{"compound": "Cu4Nb", "space_group": "I4/m, no. 87", "method": "TM", "cell volume V (Z = 2) [Å³]": 126.6, "volume per atom [Å³]": 12.66}